Simulation summary

## B2 F2 O3 Sn1 [P31m]
r²SCAN+rVV10 results
volume: 10.2 Å³/atom

## O6 Pb2 Sb1 Tm1 [R-3]
r2SCAN results
field gradient Vzz (O): 6.05 ×10²¹ V/m²
field gradient's asymmetry (O): 0.19
quadrupole coupling size (O): 3.74 MHz
highest NQR line (O): 1.12 MHz